DFT results

| Crystal | Space group | Method | Bulk modulus [GPa] |
|---|---|---|---|
| Nb₃Ru₄In | R-3m | HSE06 | 245 |